* cubic Cu8 Ti5 Zn3 [Pm-3m]: r²SCAN formation energy -0.1 eV/atom
* monoclinic Al1 O4 Ta1 [C2/m], Ta_{i} center: DD-RSH-CAM transition level above valence band (+5/+4) 3.25 eV, transition level below conduction band (+5/+4) 4.21 eV, transition level above valence band (+4/+3) 3.91 eV, transition level below conduction band (+4/+3) 3.56 eV, transition level above valence band (+3/+2) 5.05 eV, transition level below conduction band (+3/+2) 2.42 eV
* α-Cu3V2O8 [P-1], double counting: following, bands: pbesol, kelvin: 600: PBEsol+DMFT at 600 K, paramagnetic paramagnet's largest lasting local moment along one axis by DMFT 0.88 μB, largest instantaneous local moment along one axis by DMFT 0.96 μB
* Cd4Te3S [Pmm2], N on S's site: HSE06 transition level above valence band (0/-1) 0.04 eV, transition level below conduction band (0/-1) 1.31 eV